PET-OMAD, anharmonic (SCPH), static frequency at 300 K, on a structure that the potential relaxed and DFT didn't gives tetragonal Li2CuSi2 [#141] (temperature: 300) a static frequency of the lowest optical mode at Γ at 300 K by SCPH in a learned potential of 126 cm⁻¹.

PBEsol predicts that rock-salt TiN [Fm-3m] has a phonon-limited resistivity at 300 K of 14 μΩ cm. In experiments on it, the resistivity is 21.7 μΩ cm (fcc, 293 K).